Calculated properties

Compound; Symmetry; Theory; Result
Li3Mn3RhS8; R-3m; r2SCAN; "mean Bader charge on lithium atoms 0.90 e; mean Bader charge on manganese atoms 1.36 e; mean Bader charge on rhodium atoms 0.63 e; mean Bader charge on sulfur atoms -0.93 e"
Y4RuGa; No. 15; r2SCAN; "mean Bader charge on yttrium atoms 1.22 e; mean Bader charge on ruthenium atoms -2.48 e; mean Bader charge on gallium atoms -2.40 e"